BiScO$_{2}$ (space group No. 166); r²SCAN+rVV10; magnetic moment per formula unit 0.00 μB
Rb$_{3}$RuO$_{3}$ (space group No. 63); r2SCAN; magnetic moment per formula unit 0.00 μB